r2SCAN+rVV10 predicts that C11H14ClNOS (P21) has an energy above hull of 220 meV/atom, a cohesive energy of 4.59 eV/atom and a density of 1.41 g/cm³.
r2SCAN predicts that Cs2F4O2Pu (C2/m) has an energy above hull of 0.0 meV/atom, a cohesive energy of 4.64 eV/atom, a density of 5.64 g/cm³ and a formation energy with spin-orbit coupling of -3.148 eV/atom.
r2SCAN predicts that LaGeS3 (P21/c) has an energy above hull of 21 meV/atom, a cohesive energy of 4.79 eV/atom and a density of 4.24 g/cm³.
r2SCAN+U gives Co2CuF9 (C2) an energy above hull of 25 meV/atom and a density of 3.62 g/cm³.
r2SCAN+rVV10 predicts that C10H8Br2CdN2 (C2/c) has an energy above hull of 190 meV/atom, a cohesive energy of 4.91 eV/atom and a density of 2.57 g/cm³.
r2SCAN+rVV10 gives C9H5ClN2OS (P-1) an energy above hull of 361 meV/atom, a cohesive energy of 5.16 eV/atom and a density of 1.67 g/cm³.
r2SCAN gives Y2CSe (R3m) an energy above hull of 72 meV/atom, a cohesive energy of 5.93 eV/atom and a density of 5.50 g/cm³.
r2SCAN predicts that Sm2SCl4 (C2/c) (remark: 4f levels left out) has an energy above hull of 2 meV/atom and a density of 4.61 g/cm³.
r2SCAN+rVV10 gives NaO4PbV (P21/m) an energy above hull of 41 meV/atom, a cohesive energy of 5.11 eV/atom, a density of 5.37 g/cm³ and a formation energy with spin-orbit coupling of -2.124 eV/atom.
r2SCAN gives EuNp(PO4)2 (P-1) an energy above hull of 0.0 meV/atom, a cohesive energy of 6.10 eV/atom, a density of 6.59 g/cm³ and a formation energy with spin-orbit coupling of -3.088 eV/atom.
r2SCAN+rVV10 gives C5H5Br2N (Pca21) an energy above hull of 233 meV/atom, a cohesive energy of 4.54 eV/atom and a density of 2.36 g/cm³.
r2SCAN gives O9Sr3W2 (R-3c) an energy above hull of 70 meV/atom, a cohesive energy of 6.21 eV/atom, a density of 6.89 g/cm³ and a formation energy with spin-orbit coupling of -2.858 eV/atom.
r2SCAN predicts that MgCd3O4 (Cmmm) has an energy above hull of 61 meV/atom, a cohesive energy of 3.66 eV/atom and a density of 7.24 g/cm³.
r2SCAN+rVV10 predicts that AgBr6LiPu (P-31c) has an energy above hull of 10 meV/atom, a cohesive energy of 3.29 eV/atom, a density of 5.43 g/cm³ and a formation energy with spin-orbit coupling of -1.370 eV/atom.
r2SCAN+rVV10 predicts that C34H32CoN6O6 (P-1) has an energy above hull of 203 meV/atom, a cohesive energy of 5.07 eV/atom and a density of 1.54 g/cm³.
r2SCAN+rVV10 predicts that Ag3Br2Cl6Nb (C2/m) has an energy above hull of 30 meV/atom, a cohesive energy of 3.28 eV/atom and a density of 4.35 g/cm³.
r2SCAN gives Ba4O8PdTa (Cmmm) an energy above hull of 11 meV/atom, a cohesive energy of 5.77 eV/atom, a density of 7.10 g/cm³ and a formation energy with spin-orbit coupling of -2.699 eV/atom.
r2SCAN+rVV10 predicts that Br8Cu3Pd (C2/m) has an energy above hull of 9 meV/atom, a cohesive energy of 2.80 eV/atom and a density of 5.04 g/cm³.
r2SCAN predicts that layered antiperovskite Br3Li7O2 (I4/mmm) has an energy above hull of 23 meV/atom, a cohesive energy of 3.57 eV/atom and a density of 3.18 g/cm³.
r2SCAN+rVV10 gives Rb3GaSb2 (Ibam) an energy above hull of 24 meV/atom, a cohesive energy of 2.37 eV/atom, a density of 3.90 g/cm³ and a formation energy with spin-orbit coupling of -0.519 eV/atom.
r2SCAN predicts that MgO8P2Sn (C2/m) has an energy above hull of 11 meV/atom, a cohesive energy of 5.30 eV/atom, a density of 4.05 g/cm³ and a formation energy with spin-orbit coupling of -2.423 eV/atom.
r2SCAN+rVV10 predicts that Br5ClTl3 (C2/m) has an energy above hull of 59 meV/atom, a cohesive energy of 2.47 eV/atom, a density of 5.86 g/cm³ and a formation energy with spin-orbit coupling of -0.674 eV/atom.
r2SCAN gives Ga2O7Sb2Tl2 (P-3m1) an energy above hull of 25 meV/atom, a cohesive energy of 4.20 eV/atom, a density of 6.15 g/cm³ and a formation energy with spin-orbit coupling of -1.484 eV/atom.
r2SCAN gives cyanochroite (K2Cu(SO4)2·6H2O) an energy above hull of 0.0 meV/atom, a cohesive energy of 3.88 eV/atom and a density of 2.27 g/cm³. When K2Cu(SO4)2·6H2O (P21/c) is measured, the density is 2.224 g/cm³ (cyanochroite).